Task: estimate the MACE-MPA-0 (machine-learned potential) result for SnPd2Te3Se3 (space group P3m1) (remark: without LO-TO splitting).
Answer: highest zone-center phonon 176 cm-1

Task: estimate the r2SCAN+D3(BJ) result for rutile stannic oxide (space group P4_2/mnm) (+3.6% shear strain between [001] and [110]).
Answer: energy relative to the unstrained cell 4.892 meV/atom and shear stress 3.628 GPa

Task: estimate the DFT (r2SCAN) result for orthorhombic Al2GeO4 (space group Ama2) (remark: signs depend on the cell's orientation).
Answer: second-harmonic coefficient (d33) -2.55 pm/V, second-harmonic coefficient (d31) -0.58 pm/V and second-harmonic coefficient (d32) -0.51 pm/V

Q: What does DFT (r2SCAN) give for rhombohedral MgCdZn5Te7 (space group R3m) (remark: without LO-TO splitting)?
A: The highest zone-center phonon is 288 cm-1.